monoclinic Sr5Ag5Zn2 in C2/m by DFT-r2SCAN => bulk modulus 34 GPa
rhombohedral Cr7Re6 in R-3m by DFT-PBEsol => bulk modulus 341 GPa
monoclinic ZnBe2Te3 in Cc by DFT-r2SCAN => bulk modulus 56 GPa
In3GaN4 in Cm by DFT-r2SCAN => bulk modulus 150 GPa
monoclinic ordered AgAlSe1.5Te0.5 in C2 by DFT-PBEsol => bulk modulus 58 GPa
MgPd2Ga2 in P4/mbm by DFT-r2SCAN => bulk modulus 125 GPa
GdZn2Al2 in I4/mmm by PET-OMat-S (machine-learned potential) => bulk modulus 76 GPa
orthorhombic PrPt in Cmcm by DFT-r2SCAN => bulk modulus 97 GPa
rhombohedral ScPo in R-3m by DFT-r2SCAN => bulk modulus 56 GPa
tetragonal Pd3Ga2 in I4/mmm by DFT-r2SCAN => bulk modulus 161 GPa
monoclinic ordered BaTe0.25Se0.25S0.5 in P2/m by r²SCAN+rVV10 => bulk modulus 41 GPa
Hf2Zr2As in P-3m1 by DFT-PBEsol => bulk modulus 106 GPa
TlV5S8 in Cm by DFT-r2SCAN => bulk modulus 66 GPa
rhombohedral MgSn2As2 in R-3m by DFT-r2SCAN => bulk modulus 51 GPa
ScAg2Ga in Fm-3m by DFT-r2SCAN => bulk modulus 102 GPa
La6P3TeS2 in C2/m by r²SCAN+rVV10 => bulk modulus 76 GPa